Simulation summary

| Formula | Space group | System | Theory | Remark | Result |
|---|---|---|---|---|---|
| 4H-carborundum | P6₃mc | substitutional oxygen on the carbon site, on the 2b lattice site, (x, y, z) = (1/3, 2/3, 0.44) | r2SCAN with HSE06 band edges | further charges may be stable | zero-phonon line for hole capture in charge state +1 2.17 eV; relaxation energy E_rel (hole capture, initial charge +1) 0.52 eV; average vibrational quantum for hole capture by a center of charge +1 67 meV; lower-bound Huang-Rhys factor for capture of a hole by the defect with charge +1 7.7; classical hole capture barrier from the configuration coordinate diagram (initial charge +1) 1.32 eV; E_em (radiative h⁺ capture, initial charge +1) 1.65 eV |
| ordered CaZr₀.₅Ti₀.₅SiO₅ | P1̄ | substitutional niobium on the zirconium site | r2SCAN with HSE06 band edges | further charges may be stable | zero-phonon line for hole capture in charge state 0 4.12 eV; relaxation energy E_rel (hole capture, initial charge 0) 0.76 eV; average vibrational quantum for hole capture by a center of charge 0 97 meV; E_em (radiative h⁺ capture, initial charge 0) 3.37 eV |
| clinopyroxene zinc metasilicate | C2/c | zinc interstitial | r2SCAN with HSE06 band edges | further charges may be stable | zero-phonon line for hole capture in charge state 0 4.39 eV; relaxation energy E_rel (hole capture, initial charge 0) 1.75 eV; average vibrational quantum for hole capture by a center of charge 0 46 meV; classical hole capture barrier from the configuration coordinate diagram (initial charge 0) 1.00 eV; E_em (radiative h⁺ capture, initial charge 0) 2.65 eV; spectral width of the emission at T = 300 K (h⁺ capture, initial q = 0) 0.79 eV |
| Ag2Sc2HfS6 | P-31m | S vacancy | r2SCAN with HSE06 band edges | further charges may be stable; The perfect crystal gains by a distortion that a defect or a carrier set off in another calculation, so it is probably unstable at 0 K, and these numbers are for the undistorted form | zero-phonon line for hole capture in charge state +1 1.35 eV; relaxation energy E_rel (hole capture, initial charge +1) 1.40 eV |